Simulation summary

compound & symmetry & functional & elastic shear modulus [GPa] & elastic modulus [GPa] & Poisson's ratio ν & ρ [g/cm³] & bulk modulus [GPa] & universal anisotropic index \\
\hline
Ca6Se5S & C2/m & r2SCAN+rVV10 & 38.3 & 93.3 & 0.22 & 3.65 & 55.2 & 0.37 \\